Simulation summary

PBEsol+DMFT run on Ti3NbB4 [R-3m] finished: electronic specific heat coefficient = 10.248 mJ/(mol K²)